compound & space group & functional & remark & magnetic moment per formula unit [μB] \\
\hline
MgCdAs4 & F222 & HSE06 & - & 0.00 \\
Ba4Pb3BiO12 & P2/m & r²SCAN & - & 0.00 \\
CsTiVW₇Si₁₈N₃₆ & P6̄m2 & r²SCAN & - & 0.00 \\
CsBrO₃ (cesium bromate) & R3m & r²SCAN & - & 0.00 \\
ScAlO3 & C2/m & r²SCAN & - & 0.00 \\
CrFe₂Ni & P4mm & r²SCAN & another spin order may be lower & 5.43 \\
Ag₁₆HfSn₇Te₁₆Se₈ & Pm & r²SCAN+rVV10 & - & 0.00 \\
La₂Ni₂Ir & Cmce & r²SCAN & - & 0.00 \\
CsPt₂Se₃ & R3̄m & r²SCAN & - & 0.00 \\
La₂ThS₅ & Pnma & r²SCAN & - & 0.00 \\
ThCr2Si2-type BaPd₂As₂ & - & r²SCAN+rVV10 & - & 0.00 \\
Rb₃CuF₆ & I4/m & r²SCAN & - & 0.00 \\
Ge₂Si₅As₅ & P2/m & r²SCAN0 & - & 0.00 \\
EuMnO3 & Pnma & AM05 & - & 3.21 \\
HfTa₂Os₄IrB₂ & P4/mbm & GGA-PBE & - & 0.00 \\
HfPdGe & Pnma & r²SCAN & - & 0.00 \\
Ga36AsN35 & P3m1 & r²SCANh & - & 0.00 \\
Sc2GeTe4 & R-3m & r²SCAN+rVV10 & - & 0.00 \\
La₆Ge₃I₅ & C2/m & r²SCAN+rVV10 & - & 0.00 \\
Ti₂MnPt₂CuSn₂ & P4̄m2 & GGA-PBEsol & another spin order may be lower & 1.64 \\
MoAu₈ & I4/mmm & HISS & another spin order may be lower & 4.16 \\
Rb2UF6 & P-62m & HISS & another spin order may be lower & 2.00 \\
GdCo₂B₂C & I4/mmm & r²SCAN & other calculations of this phase find no net moment & 7.25 \\
LiMgMn2Te4 & I-42m & GGA-PBE & - & 0.00 \\
Mn₂InGa₂ & Cmmm & LDA & not the ground state & 6.05 \\
Fe₁₃Sn₃ & Pm3̄m & AM05 & - & 28.74 \\
KMnCrF₆ & F4̄3m & GGA-PBE & - & 8.00 \\
BiInTe₂ & R3̄m & r²SCAN+rVV10 & - & 0.00 \\
VMn₂Si & P4/mmm & WC & another spin order may be lower & 0.82 \\
Ba2MnZnO2SeS & P3m1 & HSE06 & another spin order may be lower & 5.00 \\
CuNiCrO₄ & Imma & r²SCAN+U & - & 3.00 \\
Hf₂MnPt₉ & P4/mmm & r²SCAN & - & 0.00 \\